Simulation summary

At the HSE06 level, Y2Sc2GaN5 (Immm) shows a formation enthalpy of -1.50 eV/atom. According to r2SCAN+rVV10, C13H13Cl2NO (P21) has an E_above_hull of 304 meV atom⁻¹, a cohesion energy of 4.76 eV/atom and a D_calc of 1.52 g/cm3. According to r2SCAN, Au2GeSe3 (Cc) has a lowest zone-centre optic mode frequency (negative when imaginary) of 33.66 cm⁻¹. At the r2SCAN's bands fitted to HSE06's (with spin-orbit coupling) level, Al2AsP (R3m) shows a band gap used in the calculation (HSE06 with spin-orbit coupling) of 1.96 eV. According to r2SCAN, CuMg4Sc5 (P4/mmm) has a J_s of 0.063 T and a spin polarisation P(E_F) of 21 %. At the HSE06+D3 level, Pb5Ge3O11 (P3) shows a formation enthalpy of -1.44 eV/atom. At the r2SCAN + SOC level, electrons in the conduction band of LiH4IO6·H2O (P-1) shows a Seebeck coefficient S at T = 600 K and doping concentration 1e+18 cm⁻³ of -558 μV K⁻¹, a Seebeck coefficient S at T = 600 K and doping concentration 1e+19 cm⁻³ of -361 μV K⁻¹, a Seebeck coefficient S at T = 600 K and doping concentration 1e+20 cm⁻³ of -176 μV K⁻¹ and a Seebeck coefficient S at T = 600 K and doping concentration 1e+21 cm⁻³ of -45 μV K⁻¹. According to r2SCAN+rVV10, InAlAs2 (R3m) (at 600 K) has a κ_L ∥ a (within one 100 nm grain) of 6.7 W/mK, a single-grain lattice thermal conductivity κ_l (b axis, 100 nm grain) of 6.7 W/mK and a κ_L ∥ c (within one 100 nm grain) of 4.3 W/mK. According to r2SCAN, ErRh2Si2 (I4/mmm) has a small-sphere absorption in water over the 400–700 nm range of 22 μm²/μm³ and a small-sphere absorption in water over the 700–1350 nm range of 4.8 μm²/μm³. According to EV93, AlNa2H5 (P4/mmm) has an orientationally averaged effective hole mass (harmonic average) of 1.114 m₀ and an optical transition energy (median) of 7.631 eV. At the r2SCAN+D3(BJ) level, TiZrSe3S3 (Pm) shows a D_calc of 4.635 g/cm3, a mean nearest-neighbor separation of 2.386 Å, a length of lattice vector a of 5.209 Å, a cell parameter along the b axis of 3.590 Å, a c of 9.138 Å and a conventional unit cell angle β of 98.18 °. At the r2SCAN level, MgCaLiSbTe (P3m1) shows a formation enthalpy of -1.17 eV/atom. According to r2SCAN + SOC, Ga7ScN8 (Cm) has a SOC-induced valence-band spin splitting of 0.00 meV, a valence-band spin-splitting coefficient α of 0.08 eV Å and a conduction-band spin splitting of 0.00 meV. According to r2SCAN+rVV10, amorphous Sb30P8Te62 (remark: a learned potential made the glass; this method failed its lab check; its conductivities tend to be low) has a κ_AF at 300 K of 0.159 W/mK and a thermal diffusivity (300 K) of 0.136 mm²/s. According to r2SCAN, Sr2LaZn (P4mm) has a width of the energy range where the principal components of Re ε differ in sign of 0.00 eV and a mean imaginary dielectric constant ε₂ due to interband transitions at wavelengths of 800 to 2500 nm of 34. According to r2SCAN, Cu4Pd15Cr (P4/mmm) has a Cr-3d N(E_F) per eV per Cr atom of 1.53, a Pd-4d N(E_F) per eV per Pd atom of 1.28 and a Cu-3d N(E_F) per eV per Cu atom of 0.18. At the r2SCAN level, Zn3Hg2CdTe6 (Pmm2) shows a lowest zone-centre optic mode frequency (negative when imaginary) of 19.31 cm⁻¹, an average lattice thermal conductivity at 300 K of 1.477 W/mK and a κ_l,avg (300 K, no isotope scattering) of 1.495 W/mK. According to r2SCAN+rVV10, Fe4K7Te8 (Cc) has an average Bader charge of K of 0.80 e, an average Bader charge of Fe of 0.58 e and an average Bader charge of Te of -0.99 e. At the r2SCAN level, TaCa4N4 (P-1) (for T = 300 K) shows a median mean free path of heat carriers of 39 nm, a v_median of heat-carrying phonons of 3.4 km s⁻¹ and a thermal-conductivity-weighted median phonon lifetime of 12 ps. At the r2SCAN level, wolframite-type TaGaO4 (for T = 600 K) shows an a-axis phonon thermal conductivity κ_ph of 5.1 W/mK, a b-axis lattice thermal conductivity of 3.5 W/mK and a κ_L,c of 5.7 W/mK. According to r2SCAN, Sn2FeCa2 (C2/m) has a calculated band gap of 0.00 eV. According to r2SCAN+U, MgCoP4O12 (C2/c) (at 300 K) has a phonon frequency below which 50% of the heat is carried for a grain size of 100 nm of 73 cm⁻¹. According to r2SCAN+rVV10, SnSr5Se6 (C2/m) (for T = 300 K) has a cubic-to-harmonic force ratio in percent at classical thermal displacements of 20 and a percent 4-phonon contribution to τ⁻¹ of heat-carrying phonons of 21. According to r2SCAN, recoil-free γ-ray resonance absorption by iridium-193 in Ir4La2GeP3 (P-4m2) has an average Mössbauer isomer shift (IS) referenced to iridium metal of -0.25 mm/s.